First-principles data

Ca8Pd2Sn (space group C2/m) / r2SCAN / N_3d(EF) of Ca in states/(eV·Ca atom) 0.40 / N_4d(EF) of Pd in states/(eV·Pd atom) 0.058 / N_5s(EF) of Sn in states/(eV·Sn atom) 0.015 / N_5p(EF) of Sn in states/(eV·Sn atom) 0.29
Hf4N3 (space group I4/mmm, No. 139) / r2SCAN / N_5d(EF) of Hf in states/(eV·Hf atom) 0.60 / N_2p(EF) of N in states/(eV·N atom) 0.12